DFT results

| formula | symmetry | functional | result |
|---|---|---|---|
| Fe1 Ni3 Pt12 | P4/mmm | DFT (r2SCAN) | energy above hull 21 meV/atom; cohesive energy 5.56 eV/atom; states at Fermi level 1.25 per eV per atom; unenhanced Sommerfeld coefficient 47.2 mJ/(mol K²); density 18.56 g/cm³; formation energy with spin-orbit coupling -0.126 eV/atom |
| Ag2 F8 Sr1 Tl1 | P2/m | DFT (r2SCAN) | energy above hull 37 meV/atom; cohesive energy 3.63 eV/atom; states at Fermi level 0.30 per eV per atom; unenhanced Sommerfeld coefficient 8.5 mJ/(mol K²); density 6.32 g/cm³; formation energy with spin-orbit coupling -2.234 eV/atom |
| Al1 Fe4 Zn1 | Cmcm | DFT (r2SCAN) | energy above hull 36 meV/atom; cohesive energy 4.05 eV/atom; states at Fermi level 0.43 per eV per atom; unenhanced Sommerfeld coefficient 6.00 mJ/(mol K²); density 7.09 g/cm³ |
| Al1 Mg2 Y3 | P3̄m1 | DFT (r2SCAN) | energy above hull 9 meV/atom; cohesive energy 3.47 eV/atom; states at Fermi level 0.83 per eV per atom; unenhanced Sommerfeld coefficient 11.76 mJ/(mol K²); density 3.65 g/cm³ |
| Al1 La1 Mg2 | F4̄3m | DFT (r2SCAN) | energy above hull 75 meV/atom; cohesive energy 2.95 eV/atom; states at Fermi level 0.27 per eV per atom; unenhanced Sommerfeld coefficient 2.56 mJ/(mol K²); density 3.67 g/cm³ |
| Ba3 Cu1 Rh1 | P2₁/m | DFT (r2SCAN) | energy above hull 69 meV/atom; cohesive energy 3.20 eV/atom; states at Fermi level 0.40 per eV per atom; unenhanced Sommerfeld coefficient 4.75 mJ/(mol K²); density 5.20 g/cm³ |
| Ca1 Y3 | P4/mmm | DFT (r2SCAN) | energy above hull 112 meV/atom; cohesive energy 3.50 eV/atom; states at Fermi level 1.51 per eV per atom; unenhanced Sommerfeld coefficient 14.24 mJ/(mol K²); density 3.59 g/cm³ |
| S3 Ta1 Ti1 | P2₁/m | DFT (r2SCAN) | energy above hull 106 meV/atom; cohesive energy 5.68 eV/atom; states at Fermi level 0.40 per eV per atom; unenhanced Sommerfeld coefficient 4.75 mJ/(mol K²); density 6.09 g/cm³; formation energy with spin-orbit coupling -1.378 eV/atom |
| Nb3 Ta1 Ti1 | C2/m | DFT (r2SCAN) | energy above hull 19 meV/atom; cohesive energy 6.37 eV/atom; states at Fermi level 1.42 per eV per atom; unenhanced Sommerfeld coefficient 16.70 mJ/(mol K²); density 9.45 g/cm³; formation energy with spin-orbit coupling 0.014 eV/atom |
| Ag1 Ga2 Zn8 | C2/m | DFT (r2SCAN) | energy above hull 63 meV/atom; cohesive energy 1.80 eV/atom; states at Fermi level 0.25 per eV per atom; unenhanced Sommerfeld coefficient 6.5 mJ/(mol K²); density 7.59 g/cm³ |
| Fe1 In1 Zr2 | P4/mmm | DFT (r2SCAN) | energy above hull 86 meV/atom; cohesive energy 4.84 eV/atom; states at Fermi level 0.42 per eV per atom; unenhanced Sommerfeld coefficient 3.96 mJ/(mol K²); density 7.51 g/cm³ |
| Cu1 F8 Na2 Zn1 | Cmmm | DFT (r2SCAN) | energy above hull 48 meV/atom; cohesive energy 3.41 eV/atom; states at Fermi level 0.40 per eV per atom; unenhanced Sommerfeld coefficient 11.2 mJ/(mol K²); density 3.63 g/cm³ |
| Fr1 Pd1 Te1 | C2/m | r2SCAN+rVV10 | energy above hull 11 meV/atom; states at Fermi level 0.30 per eV per atom; unenhanced Sommerfeld coefficient 2.13 mJ/(mol K²); density 6.93 g/cm³; formation energy with spin-orbit coupling -0.765 eV/atom |
| NaTa3N5 | Cmcm | DFT (r2SCAN) | energy above hull 42 meV/atom; cohesive energy 6.60 eV/atom; states at Fermi level 0.26 per eV per atom; unenhanced Sommerfeld coefficient 5.49 mJ/(mol K²); density 9.98 g/cm³; formation energy with spin-orbit coupling -1.166 eV/atom |
| In11 Te16 | P4̄m2 | r2SCAN+rVV10 | energy above hull 62 meV/atom; cohesive energy 2.92 eV/atom; states at Fermi level 0.16 per eV per atom; unenhanced Sommerfeld coefficient 10.0 mJ/(mol K²); density 6.05 g/cm³; formation energy with spin-orbit coupling -0.358 eV/atom |
| Pt4 Rh5 V4 | I4/m | DFT (r2SCAN) | energy above hull 41 meV/atom; cohesive energy 5.76 eV/atom; states at Fermi level 0.81 per eV per atom; unenhanced Sommerfeld coefficient 24.8 mJ/(mol K²); density 13.68 g/cm³; formation energy with spin-orbit coupling -0.479 eV/atom |
| Zr2TiInC | P4/mmm | DFT (r2SCAN) | energy above hull 23 meV/atom; cohesive energy 5.86 eV/atom; states at Fermi level 0.46 per eV per atom; unenhanced Sommerfeld coefficient 5.40 mJ/(mol K²); density 6.64 g/cm³ |
| Al1 Ir2 O12 Sr6 | C2/m | DFT (r2SCAN) | energy above hull 0.0 meV/atom; cohesive energy 5.49 eV/atom; states at Fermi level 0.06 per eV per atom; unenhanced Sommerfeld coefficient 2.7 mJ/(mol K²); density 6.65 g/cm³; formation energy with spin-orbit coupling -2.518 eV/atom |
| Ga2 Lu3 Mn3 Si1 | P6̄2m | DFT (r2SCAN) | energy above hull 14 meV/atom; cohesive energy 4.20 eV/atom; states at Fermi level 0.42 per eV per atom; unenhanced Sommerfeld coefficient 8.91 mJ/(mol K²); density 8.44 g/cm³ |
| La12Co5Ir | C2/m | r2SCAN+rVV10 | energy above hull 117 meV/atom; cohesive energy 4.66 eV/atom; states at Fermi level 1.00 per eV per atom; unenhanced Sommerfeld coefficient 42.5 mJ/(mol K²); density 6.55 g/cm³; formation energy with spin-orbit coupling -0.026 eV/atom |
| Ba3 Ga4 Ni4 | I4̄3m | DFT (r2SCAN) | energy above hull 78 meV/atom; cohesive energy 3.59 eV/atom; states at Fermi level 0.73 per eV per atom; unenhanced Sommerfeld coefficient 18.9 mJ/(mol K²); density 6.67 g/cm³ |
| C2 N1 Ti8 | C2/m | DFT (r2SCAN) | energy above hull 93 meV/atom; cohesive energy 5.94 eV/atom; states at Fermi level 0.66 per eV per atom; unenhanced Sommerfeld coefficient 17.1 mJ/(mol K²); density 4.58 g/cm³ |
| Bi2 La1 Ni2 | P4/nmm | DFT (r2SCAN) | energy above hull 92 meV/atom; cohesive energy 3.99 eV/atom; states at Fermi level 0.46 per eV per atom; unenhanced Sommerfeld coefficient 5.45 mJ/(mol K²); density 10.17 g/cm³; formation energy with spin-orbit coupling -0.388 eV/atom |
| Mg1 Ni1 Sc1 Zn1 | F4̄3m | DFT (r2SCAN) | energy above hull 78 meV/atom; cohesive energy 3.25 eV/atom; states at Fermi level 0.58 per eV per atom; unenhanced Sommerfeld coefficient 5.44 mJ/(mol K²); density 5.01 g/cm³ |